First-principles data

orthorhombic Rb2SnO2 (space group P2_12_12_1), T/K = 300; DFT (r2SCAN); lattice thermal conductivity within one 100 nm grain (a) 0.77 W/(m K); lattice thermal conductivity within one 100 nm grain (b) 0.75 W/(m K); lattice thermal conductivity within one 100 nm grain (c) 0.48 W/(m K)
monoclinic Ba6Te5S (space group C2/m), T/K = 300; r²SCAN+rVV10; lattice thermal conductivity within one 100 nm grain (a) 2.4 W/(m K); lattice thermal conductivity within one 100 nm grain (b) 2.0 W/(m K); lattice thermal conductivity within one 100 nm grain (c) 2.3 W/(m K)